Computed values

Formula; Symmetry; Method; Mean K Bader volume [Å3]; Mean Bi Bader volume [Å3]; Mean O Bader volume [Å3]
K3BiO3; I-43m; DFT-r2SCAN; 20.4; 32.6; 18.9